r²SCAN+rVV10 run on MoS2(0001) (R3m) covered by SiC2N4(111) (Pn-3m) finished: shortest distance across = 2.33 Å
r²SCAN+U+rVV10 run on MnInBrCl2 [#11] finished: mean spins with what they induce (Mn) = 5 μB
r²SCAN+rVV10 run on P-6m2 ZrTe(11-20) on P-421m BaTe3(100) finished: shortest distance across = 2.84 Å, interface dipole = -1.05 eV
HSE06 run on substitutional Sb on the Si site at the MoSi2(110)/Si(001) interface, at a coverage of 1.12 × 10¹⁴ atoms cm⁻² (remark: an idealized interface; the same calculation in r2SCAN failed its lab check) finished: energy relative to the main interface site (in place of Si, in the interior of Si) = 1.03 eV, energy relative to the main interface site (in place of Si, in the third atomic layer of Si) = 0.08 eV, energy relative to the main interface site (in place of Si, in the first atomic layer of Si) = 0.00 eV, energy relative to the main interface site (in place of Si, in the interior of MoSi2) = 2.18 eV